Computed values

We ran r2SCAN+rVV10 on calcium diazenide (CaN2) (I4/mmm, #139) and found that its unit cell volume (6 atoms) is 76.32 Å³.